Computed values

Formula	Space group	System	Functional	Result
orthorhombic PtSi$_{2}$	Pnnm	-	r2SCAN-L	density of states N(E) averaged over approximately E$_{F}$ ± 0.2 eV 0.348 states/eV per atom
tetragonal zirconium trialuminide	P4/mmm	lattice fixed to that of Mg$_{3}$Zr	r2SCAN	density of states N(E) averaged over approximately E$_{F}$ ± 0.2 eV 0.740 states/eV per atom; Fermi-surface average of v$_{F}$ 4.530 10⁵ m/s
Nb2VMo	Fm-3m	(110) surface, 11.2 Å film	LDA	density of states N(E) averaged over approximately E$_{F}$ ± 0.2 eV 1.218 states/eV per atom
(110) tetragonal TaAu surface	P4/mmm	film 12.2 angstroms in thickness	LDA	density of states N(E) averaged over approximately E$_{F}$ ± 0.2 eV 0.908 states/eV per atom